Simulation summary

Compound	Symmetry	Method	Remark	M_tot per f.u. [Bohr magnetons]
InCrSe2	Fd-3m	r2SCAN	-	0.00
Ca2Pd3Be	R-3m, No. 166	r2SCAN	-	0.00
rubidium cobalt trifluoride	P4/mmm, No. 123	PBEsol	doubtful: it relaxed to a cell whose proportions differ from the given one's by over 8%	0.00
neodymium ferrite	Pnma, No. 62	HSE06+D3	in its own antiferromagnetic order; 4f moments left out	0.00
V2InO6	C2/m	PBEsol+SOC	other calculations of this phase find no net moment	1.00
Mn5Si	R32, No. 155	optB88-vdW	doubtful: the cell isn't fully relaxed; another spin order may be lower	1.54
K2MoBr5I	I4mm, No. 107	LDA	another spin order may be lower	2.00
CsMoIn2F6	Fm-3m, No. 225	PBEsol	another spin order may be lower	3.0
Ba3TaSb2As3	P63/mcm, No. 193	r2SCAN	-	0.00
AgBSe2	Cc, No. 9	r2SCAN+rVV10	-	0.00
DyHO2	P21/m	HSE06	other calculations of this phase find no net moment	5.0
ZrCu2Cd	Fm-3m, No. 225	r2SCAN	-	0.00
W2Ir3Zn	P-6m2, No. 187	r2SCAN	-	0.00
Sr3RuMn2O9	P63/mmc, No. 194	PBE+U	-	0.00
NiPt3Si4	Pm	PBEsol	-	0.00
Na3Ac3Se2S4	P-3m1, No. 164	r2SCAN	-	0.00